First-principles data

Calculations on ordered Zn$_{0.25}$Hg$_{0.75}$Se$_{0.5}$S$_{0.25}$Te$_{0.25}$ (space group Pm, #6) with Stillinger-Weber (force field) yield a cell volume V (8 atoms) of 217.5 Å³.
With GGA-PBEsol, we obtain for Cs$_{2}$AuAsCl$_{6}$ (space group P4/mmm, #123) a unit-cell volume (10 atoms) of 276.2 Å³.
With r2SCAN+rVV10, we obtain for VWMoSe6 (space group P3m1) a unit cell volume of 185.4 Å³, a number of atoms in the cell of 9 and a volume per atom of 20.60 Å³.
Calculations on Zr$_{2}$Si (space group I4/mcm, #140) with GGA-PBEsol yield a volume of the conventional unit cell (Z = 4) of 226.2 Å³.